Computed values

- NbCuTe₂ (P2₁/m): r²SCAN smallest interatomic separation 2.511 angstrom